Calculated properties

crystal  symmetry  functional  result
Rh6Sn4B  P63/mmc  DFT (r2SCAN)  energy above the hull (EAH) 0.0 meV per atom; E_coh 5.22 eV/atom; density of states at the Fermi level 0.22 per eV per atom; γ_bare 5.6 mJ/(mol K²); ρ_calc 9.76 g cm⁻³; heat of formation with spin-orbit effects included -0.501 eV/atom
MgPd8Au2  C2/m  DFT (r2SCAN)  energy above the hull (EAH) 12 meV per atom; E_coh 3.98 eV/atom; density of states at the Fermi level 0.98 per eV per atom; γ_bare 25.3 mJ/(mol K²); ρ_calc 12.4 g cm⁻³; heat of formation with spin-orbit effects included -0.227 eV/atom
VFeNi6  P4/mmm  DFT (r2SCAN)  energy above the hull (EAH) 29 meV per atom; E_coh 4.80 eV/atom; density of states at the Fermi level 0.37 per eV per atom; γ_bare 7.04 mJ/(mol K²); ρ_calc 8.78 g cm⁻³
La2Ru3  Cmce  DFT (r2SCAN)  energy above the hull (EAH) 12 meV per atom; E_coh 5.53 eV/atom; density of states at the Fermi level 0.47 per eV per atom; γ_bare 5.50 mJ/(mol K²); ρ_calc 8.78 g cm⁻³
La12RhIr6  R-3  DFT (r2SCAN)  energy above the hull (EAH) 7 meV per atom; E_coh 5.73 eV/atom; density of states at the Fermi level 0.64 per eV per atom; γ_bare 28.9 mJ/(mol K²); ρ_calc 8.36 g cm⁻³; heat of formation with spin-orbit effects included -0.687 eV/atom
Zr4PSe5  C2/m  DFT (r2SCAN)  energy above the hull (EAH) 32 meV per atom; E_coh 5.46 eV/atom; density of states at the Fermi level 0.36 per eV per atom; γ_bare 8.6 mJ/(mol K²); ρ_calc 5.66 g cm⁻³
La3Ce2ThP6  C2/m  r2SCAN+rVV10  energy above the hull (EAH) 0.0 meV per atom; E_coh 5.88 eV/atom; density of states at the Fermi level 0.46 per eV per atom; γ_bare 12.8 mJ/(mol K²); ρ_calc 5.82 g cm⁻³; heat of formation with spin-orbit effects included -1.801 eV/atom
BaPb2As2  R-3m  r2SCAN+rVV10  energy above the hull (EAH) 0.0 meV per atom; E_coh 3.61 eV/atom; density of states at the Fermi level 0.004 per eV per atom; γ_bare 0.040 mJ/(mol K²); ρ_calc 7.36 g cm⁻³; heat of formation with spin-orbit effects included -0.662 eV/atom